Simulation summary

According to PBEsol, TaW₆Al intermetallic (space group P4/mmm) has a unit cell volume (8 atoms) of 126.4 Å³ and a volume per atom of 15.80 Å³.